With r²SCAN+U+rVV10 shifted to the HSE06 gap, we obtain for Tl2WBr6 (space group I4/m) a n_⊥c (λ = 589 nm) of 3.14 and a refractive index for 589 nm light polarised parallel to the c-axis of 2.36.
With r²SCAN+rVV10 shifted to the HSE06 gap, we obtain for Cs2Sc2PaSe6 (space group C2/m) a refractive index approximately perpendicular to (001) at a wavelength of 589 nm of 2.22, a refractive index at 589 nm in a direction 7° from the a axis of 2.42 and a refractive index at 589 nm for light polarized along b of 2.44.